{"formula": "CoMnTi2", "sg": "P4/mmm", "xc": "DFT-r2SCAN", "convex hull distance ΔE_hull [meV atom⁻¹]": 23, "atomisation energy per atom [eV per atom]": 4.60, "density of states at the Fermi energy [per eV per atom]": 0.41, "bare linear specific-heat coefficient γb [mJ/(mol K²)]": 3.92, "ρ_calc [g/cc]": 6.70}
{"formula": "Ni4GdP2", "sg": "P42/mnm", "xc": "DFT-r2SCAN", "convex hull distance ΔE_hull [meV atom⁻¹]": 17, "atomisation energy per atom [eV per atom]": 5.03, "density of states at the Fermi energy [per eV per atom]": 0.73, "bare linear specific-heat coefficient γb [mJ/(mol K²)]": 12.11, "ρ_calc [g/cc]": 8.37}
{"formula": "FeCo2InN", "sg": "P4/mmm", "xc": "DFT-r2SCAN", "convex hull distance ΔE_hull [meV atom⁻¹]": 139, "atomisation energy per atom [eV per atom]": 4.25, "density of states at the Fermi energy [per eV per atom]": 0.25, "bare linear specific-heat coefficient γb [mJ/(mol K²)]": 2.95, "ρ_calc [g/cc]": 8.80}
{"formula": "CuPtCrO6", "sg": "C2/c", "xc": "r²SCAN+U", "convex hull distance ΔE_hull [meV atom⁻¹]": 175, "density of states at the Fermi energy [per eV per atom]": 0.44, "bare linear specific-heat coefficient γb [mJ/(mol K²)]": 9.27, "ρ_calc [g/cc]": 7.36, "formation energy per atom including spin-orbit coupling [eV per atom]": -0.986}
{"formula": "In21Pd10Sm4", "sg": "C2/m", "xc": "DFT-r2SCAN", "convex hull distance ΔE_hull [meV atom⁻¹]": 0.0, "density of states at the Fermi energy [per eV per atom]": 0.31, "bare linear specific-heat coefficient γb [mJ/(mol K²)]": 25.6, "ρ_calc [g/cc]": 9.13}
{"formula": "Cu5Ge2S7", "sg": "Cc", "xc": "DFT-r2SCAN", "convex hull distance ΔE_hull [meV atom⁻¹]": 9, "atomisation energy per atom [eV per atom]": 3.84, "density of states at the Fermi energy [per eV per atom]": 0.42, "bare linear specific-heat coefficient γb [mJ/(mol K²)]": 13.7, "ρ_calc [g/cc]": 4.50}
{"formula": "LaBa5Se6", "sg": "C2/m", "xc": "r²SCAN+rVV10", "convex hull distance ΔE_hull [meV atom⁻¹]": 20, "atomisation energy per atom [eV per atom]": 4.99, "density of states at the Fermi energy [per eV per atom]": 0.24, "bare linear specific-heat coefficient γb [mJ/(mol K²)]": 7.0, "ρ_calc [g/cc]": 5.24}
{"formula": "IrMgSi", "sg": "Pnma", "xc": "DFT-r2SCAN", "convex hull distance ΔE_hull [meV atom⁻¹]": 0.0, "atomisation energy per atom [eV per atom]": 5.26, "density of states at the Fermi energy [per eV per atom]": 0.35, "bare linear specific-heat coefficient γb [mJ/(mol K²)]": 2.46, "ρ_calc [g/cc]": 8.81, "formation energy per atom including spin-orbit coupling [eV per atom]": -0.745}
{"formula": "Ca2AuAl", "sg": "P21/m", "xc": "DFT-r2SCAN", "convex hull distance ΔE_hull [meV atom⁻¹]": 61, "atomisation energy per atom [eV per atom]": 3.34, "density of states at the Fermi energy [per eV per atom]": 0.66, "bare linear specific-heat coefficient γb [mJ/(mol K²)]": 6.24, "ρ_calc [g/cc]": 4.68, "formation energy per atom including spin-orbit coupling [eV per atom]": -0.559}
{"formula": "BaIn2Sb2", "sg": "P63/mmc", "xc": "r²SCAN+rVV10", "convex hull distance ΔE_hull [meV atom⁻¹]": 0.0, "atomisation energy per atom [eV per atom]": 3.28, "density of states at the Fermi energy [per eV per atom]": 0.002, "bare linear specific-heat coefficient γb [mJ/(mol K²)]": 0.020, "ρ_calc [g/cc]": 5.74, "formation energy per atom including spin-orbit coupling [eV per atom]": -0.661}
{"formula": "ZnAuAgMn", "sg": "F-43m", "xc": "DFT-r2SCAN", "convex hull distance ΔE_hull [meV atom⁻¹]": 45, "atomisation energy per atom [eV per atom]": 2.91, "density of states at the Fermi energy [per eV per atom]": 0.35, "bare linear specific-heat coefficient γb [mJ/(mol K²)]": 3.32, "ρ_calc [g/cc]": 11.07, "formation energy per atom including spin-orbit coupling [eV per atom]": -0.174}
{"formula": "Cu2LaBaO5", "sg": "P4/mmm", "xc": "DFT-r2SCAN", "convex hull distance ΔE_hull [meV atom⁻¹]": 20, "atomisation energy per atom [eV per atom]": 5.19, "density of states at the Fermi energy [per eV per atom]": 0.06, "bare linear specific-heat coefficient γb [mJ/(mol K²)]": 1.35, "ρ_calc [g/cc]": 6.77}
{"formula": "Zn2Ni3Fe", "sg": "P4/mmm", "xc": "DFT-r2SCAN", "convex hull distance ΔE_hull [meV atom⁻¹]": 23, "atomisation energy per atom [eV per atom]": 3.78, "density of states at the Fermi energy [per eV per atom]": 0.54, "bare linear specific-heat coefficient γb [mJ/(mol K²)]": 7.68, "ρ_calc [g/cc]": 8.73}
{"formula": "ZnIrSc2", "sg": "P4/mmm", "xc": "DFT-r2SCAN", "convex hull distance ΔE_hull [meV atom⁻¹]": 19, "atomisation energy per atom [eV per atom]": 4.93, "density of states at the Fermi energy [per eV per atom]": 0.54, "bare linear specific-heat coefficient γb [mJ/(mol K²)]": 5.08, "ρ_calc [g/cc]": 8.34, "formation energy per atom including spin-orbit coupling [eV per atom]": -0.763}
{"formula": "Tm5S7", "sg": "C2/m", "xc": "DFT-r2SCAN", "convex hull distance ΔE_hull [meV atom⁻¹]": 5, "density of states at the Fermi energy [per eV per atom]": 0.11, "bare linear specific-heat coefficient γb [mJ/(mol K²)]": 3.1, "ρ_calc [g/cc]": 6.81}
{"formula": "Y3NiAl5", "sg": "P-62m", "xc": "DFT-r2SCAN", "convex hull distance ΔE_hull [meV atom⁻¹]": 4, "atomisation energy per atom [eV per atom]": 4.49, "density of states at the Fermi energy [per eV per atom]": 0.28, "bare linear specific-heat coefficient γb [mJ/(mol K²)]": 6.03, "ρ_calc [g/cc]": 4.24}